Computed values

Compound; System; Functional; κl,avg (300 K) [W/m·K]; κL perpendicular to c at 300 K [W/m·K]; c-axis phonon thermal conductivity κph at T = 300 K [W/m·K]; Directionally averaged lattice thermal conductivity at 300 K without isotope scattering [W/m·K]
zincblende MgTe; [001] axis strained uniaxially by +0.8%; PET-OMat-S (machine-learned potential); 14.38; 14.13; 14.89; 14.89